Simulation summary

formula; space group; theory; result
NpBaNaBr6; P-31c, No. 163; r2SCAN+U; "mean Bader basin volume (Na) 9.7 Å³; mean Bader basin volume (Ba) 29.6 Å³; mean Bader basin volume (Np) 22.2 Å³; mean Bader basin volume (Br) 44.9 Å³"
CdAg2Cs3Cl9; P-3m1, No. 164; r2SCAN+rVV10; "mean Bader basin volume (Cs) 35.4 Å³; mean Bader basin volume (Ag) 15.8 Å³; mean Bader basin volume (Cd) 15.2 Å³; mean Bader basin volume (Cl) 28.3 Å³"
Zn4TeSe3; P-43m, No. 215; r2SCAN+rVV10; "mean Bader basin volume (Zn) 15.1 Å³; mean Bader basin volume (Te) 37.2 Å³; mean Bader basin volume (Se) 31.0 Å³"
inverse Heusler RuFe2Ge; -; r²SCAN; "mean Bader basin volume (Fe) 10.7 Å³; mean Bader basin volume (Ru) 15.8 Å³; mean Bader basin volume (Ge) 13.2 Å³"
Pd2HoGe; Pnma, No. 62; r²SCAN; "mean Bader basin volume (Ho) 15.8 Å³; mean Bader basin volume (Pd) 19.9 Å³; mean Bader basin volume (Ge) 16.2 Å³"
GaTlGeTe3; Cmcm, No. 63; r2SCAN+rVV10; "mean Bader basin volume (Tl) 31.1 Å³; mean Bader basin volume (Ga) 16.4 Å³; mean Bader basin volume (Ge) 19.4 Å³; mean Bader basin volume (Te) 37.7 Å³"
Zr3RuS6; R-3; r²SCAN; "mean Bader basin volume (Zr) 12.8 Å³; mean Bader basin volume (Ru) 14.5 Å³; mean Bader basin volume (S) 23.7 Å³"
TiS2; I4/m; r²SCAN; "mean Bader basin volume (Ti) 8.8 Å³; mean Bader basin volume (S) 26.8 Å³"